Calculated properties

When Tl2Ca3Cl8 [R-3m] is calculated with r²SCAN, the magnetic moment per atom is 0.00 Bohr magnetons per atom. When cubic Laves phase GdIr₂ is calculated with GGA-PBE, the magnetic moment per atom is 2.34 Bohr magnetons per atom. In experiments on it, the saturation moment per atom is 2.3 μB (MgCu2 type, 0 K). When FeCo3Sb12 [R-3] is calculated with r²SCAN, the magnetic moment per atom is 0.00 Bohr magnetons per atom. We ran r²SCAN+U on Fe₇O₈ [P-1] and found that its magnetic moment per atom is 0.27 Bohr magnetons per atom. We ran GGA-PBEsol on BaIrF₆ [R-3m] ((11-20)-plane biaxial strain: +1.5%, cell clamped out of plane) and found that its magnetic moment per atom is 0.12 Bohr magnetons per atom. We ran r²SCAN+rVV10 on K₂TlGdI₆ [C2] and found that its magnetic moment per atom is 0.70 Bohr magnetons per atom. We ran r²SCAN on AgHoO₂ [R-3m] (in the unit cell of NaHoO₂) and found that its magnetic moment per atom is 1.00 Bohr magnetons per atom. We ran r²SCAN on Ti2Ge3Si [Pmma] and found that its magnetic moment per atom is 0.00 Bohr magnetons per atom. When GaO [Imm2] is calculated with r²SCAN+rVV10, the magnetic moment per atom is 0.00 Bohr magnetons per atom. When Fe2Ni9Si [P4/mmm] is calculated with BEEF-vdW, the magnetic moment per atom is 0.85 Bohr magnetons per atom. When Cu₂MnF₈ [Fmm2] is calculated with r²SCAN+U, the magnetic moment per atom is 0.00 Bohr magnetons per atom. We ran r²SCAN on NaPd₅Si₂ [I4/mmm] and found that its magnetic moment per atom is 0.00 Bohr magnetons per atom. We ran r²SCAN on CrN [P6₃/mmc] and found that its magnetic moment per atom is 0.00 Bohr magnetons per atom. We ran r²SCAN on a Ba₂Ag₂CoO₂Se₂(100) slab [I4/mmm] (6.0 Å thick) and found that its magnetic moment per atom is 0.32 Bohr magnetons per atom. When ZnSO4 [Pnma] is calculated with r²SCAN, the magnetic moment per atom is 0.00 Bohr magnetons per atom. When VPd₅ [Cmmm] ((100) in-plane biaxial strain of -1.6%) is calculated with GGA-PBEsol, the magnetic moment per atom is 0.08 Bohr magnetons per atom. When Nb₆AuIn [Pm-3] is calculated with r²SCAN, the magnetic moment per atom is 0.00 Bohr magnetons per atom. We ran WC on Rh4Ni [R-3m] and found that its magnetic moment per atom is 0.16 Bohr magnetons per atom. We ran r²SCAN on Sc4SiSb [C2/c] and found that its magnetic moment per atom is 0.43 Bohr magnetons per atom. When Fe₂Pt₂Cu₃Ni₃ [Pm] is calculated with rMS-RPBEl, the magnetic moment per atom is 0.77 Bohr magnetons per atom. We ran r²SCAN+rVV10 on BaCe2CuSe5 [I4/mcm] and found that its magnetic moment per atom is 0.00 Bohr magnetons per atom. When V₂W₂O₁₁ [Pbam] is calculated with r²SCAN, the magnetic moment per atom is 0.00 Bohr magnetons per atom. We ran r²SCAN+rVV10 on CsNb2Sb2 [P-3m1] and found that its magnetic moment per atom is 0.00 Bohr magnetons per atom. When ScNi₆Al₆ [Immm] is calculated with r²SCAN, the magnetic moment per atom is 0.04 Bohr magnetons per atom.